Computed values

Ba₃ThSe₅S₂ (space group No. 44), hydrogen interstitial (Hᵢ) / r2SCAN+rVV10 with HSE06 band edges (remark: further charges may be stable) / transition level above valence band (+1/-1) 0.78 eV / transition level below conduction band (+1/-1) 1.71 eV
AgMg₂InS₄ (space group No. 121) / r2SCAN meta-GGA / shear modulus 17.8 GPa / Young's modulus 48.5 GPa / Poisson ratio 0.36 / density 3.51 g/cm³ / hydrostatic bulk modulus 59.1 GPa / universal anisotropy index 1.3
calcium wolframate (space group No. 88) / r2SCAN's harmonic phonons, and in part a learned potential's expansion of a structure that it relaxed and DFT didn't / zero-point shift of the gap, with r2SCAN's phonons -683 meV / shift of the gap at 300 K from the static crystal's, with r2SCAN's phonons -841 meV / change of the gap with temperature near 300 K, with r2SCAN's phonons -0.996 meV/K
α-ZrNI (space group Pmmn), carriers: electrons / a thermal average over PBEsol's bands (fitted to HSE06's) / electrons' conductivity mass on HSE06's bands 0.447 mₑ
magnesium chloroaluminate (space group No. 15), holes / r2SCAN with spin–orbit coupling (remark: The holes are so heavy that they may hop rather than move in bands, which the calculation assumes) / Seebeck coefficient at 900 K (doping 1e+18 per cm³) 843 μV/K / Seebeck coefficient at 900 K (doping 1e+19 per cm³) 644 μV/K / Seebeck coefficient at 900 K (doping 1e+20 per cm³) 446 μV/K / Seebeck coefficient at 900 K (doping 1e+21 per cm³) 247 μV/K
Sr(PF₆)F (space group No. 2), electrons / r2SCAN with spin–orbit coupling / Seebeck coefficient at 600 K (doping 1e+18 per cm³) -520 μV/K / Seebeck coefficient at 600 K (doping 1e+19 per cm³) -324 μV/K / Seebeck coefficient at 600 K (doping 1e+20 per cm³) -144 μV/K
BaAg₂TiS₄ (space group No. 23) / r2SCAN meta-GGA / mean on site force constant (Ag) 57 N/m / mean on site force constant (Ba) 52 N/m / mean on site force constant (Ti) 266 N/m / mean on site force constant (S) 114 N/m
ZrTiPt (space group No. 74) / OFR2 (remark: doubtful: it includes the strain energy of another functional's geometry) / energy of formation -0.8 eV/atom
Ba₂IrO₄ (space group No. 139), -1% (001) biaxial strain / r2SCAN meta-GGA / volume 15 Å³/atom
Pbam Bi₂Al₄O₉ (100) with a C2/m Al₂O₃ (100) overlayer / r2SCAN+rVV10 with HSE06 band edges / valence offset (film less substrate) -2.35 eV / conduction offset (film less substrate) 0.432 eV
AlGaN₂ (0001) covered by TaPt₃ / r2SCAN with HSE06 band edges (remark: this method failed its lab check) / electron barrier 1.80 eV / hole barrier 2.38 eV
Ti3Fe8Al (space group P3m1) / r2SCAN meta-GGA / states at the Fermi level per eV per atom of its element (Ti 3d) 0.50 / states at the Fermi level per eV per atom of its element (Fe 3d) 0.46 / states at the Fermi level per eV per atom of its element (Al 3p) 0.30
gallium mononitride, gold hopping between interstitial positions, q=+1 / HSE06 hybrid DFT (remark: this method missed its lab check) / migration barrier (within the (0 0 1) plane) 1.11 eV
K₂NpSbSe₄ (space group No. 10) / r2SCAN+rVV10 / energy above hull 13 meV/atom / cohesive energy 3.84 eV/atom / density 5.27 g/cm³
Mg8Pd2In (space group C2/m) / r2SCAN meta-GGA / field gradient Vzz (Pd) -1.74 ×10²¹ V/m² / field gradient's asymmetry (Pd) 0.53 / quadrupole coupling size (Pd) 27.7 MHz / highest NQR line (Pd) 7.93 MHz / field gradient Vzz (In) -6.91 ×10²¹ V/m² / field gradient's asymmetry (In) 0.90
Rb2Li14Sn3O14 (space group Immm) / r2SCAN meta-GGA / electrons per atom (filled shells, Rb 4p) 5.9 / band centre from the valence band top (filled shells, Rb 4p) -9.68 eV / electrons per atom (filled shells, Sn 5s) 0.7 / band centre from the valence band top (filled shells, Sn 5s) -5.60 eV / electrons per atom (filled shells, Sn 5p) 1.0 / band centre from the valence band top (filled shells, Sn 5p) -3.11 eV